Calculated properties

With DFT-r2SCAN, we obtain for SrBaRhO$_{4}$ [I4mm, tetragonal] (remark: doubtful) a net magnetic moment per formula unit of 1.10 μB.
With DFT-r2SCAN, we obtain for Co$_{2}$GaB [Cmcm, orthorhombic] a net magnetic moment per formula unit of 2.29 μB.
With DFT-r2SCAN, we obtain for Y$_{2}$Ir$_{3}$Al [R-3m, rhombohedral] a net magnetic moment per formula unit of 0.00 μB.
With r2SCAN+rVV10, we obtain for VGaF$_{3}$ [Pm-3m, cubic] a net magnetic moment per formula unit of 0.00 μB.
Calculations on Al$_{5}$Si$_{5}$C$_{5}$N$_{4}$ [P3m1, trigonal] with DFT-r2SCAN yield a net magnetic moment per formula unit of 0.00 μB.
Calculations on SrCuCrAs$_{2}$ [I-4m2, tetragonal] with DFT-HSE06 yield a net magnetic moment per formula unit of 3.0 μB.
With DFT-r2SCAN, we obtain for Ba2FeCo3As4 [Cm] a net magnetic moment per formula unit of 0.00 μB.
Calculations on beta-tantalum oxynitride [P2$_{1}$/c, monoclinic] with r2SCANh yield a net magnetic moment per formula unit of 0.00 μB.
With DFT-r2SCAN, we obtain for CaNi$_{4}$B [P6/mmm, hexagonal] a net magnetic moment per formula unit of 0.00 μB.
With DFT-r2SCAN, we obtain for Cu2CdTiS4 [I-4] a net magnetic moment per formula unit of 0.00 μB.
With r2SCAN+U+rVV10, we obtain for Tl$_{3}$CoCl$_{5}$ [I4/mcm, tetragonal] a net magnetic moment per formula unit of 0.00 μB.
Calculations on MgScAlO$_{4}$ [P2$_{1}$/m, monoclinic] with r2SCAN+rVV10 yield a net magnetic moment per formula unit of 0.00 μB.
Calculations on NaBa4Al2B8O18Cl3 [P42nm] with DFT-r2SCAN yield a net magnetic moment per formula unit of 0.00 μB.
With DFT-r2SCAN, we obtain for Mg$_{3}$Te$_{2}$I$_{2}$ [R-3m, rhombohedral] a net magnetic moment per formula unit of 0.00 μB.
With DFT-r2SCAN, we obtain for Tc5Si [C2/m] a net magnetic moment per formula unit of 0.00 μB.
Calculations on Ba$_{2}$MnO$_{3}$ [C2/c, monoclinic] with DFT (LDA) (remark: not the ground state) yield a net magnetic moment per formula unit of 5.00 μB.